Within the study of a defect (r²SCAN, against HSE06's band edges), interstitial H in LiBaScS3 [Cmcm] is found to have a ΔE_form(H_i, q = +1) at the VBM of -0.07 eV and a defect formation enthalpy at mid-gap E_F under the growth conditions most favourable to the defect of 1.14 eV.